r²SCAN run on HfNbV4 in F-43m finished: 5d-projected local density of states at the Fermi level per eV per hafnium atom = 1.08, 4d-projected local density of states at the Fermi level per eV per niobium atom = 0.88, 3d-projected local density of states at the Fermi level per eV per vanadium atom = 1.36
r²SCAN run on VRh2Pt in Ama2 finished: 3d-projected local density of states at the Fermi level per eV per vanadium atom = 0.72, 4d-projected local density of states at the Fermi level per eV per rhodium atom = 0.83, 5d-projected local density of states at the Fermi level per eV per platinum atom = 0.55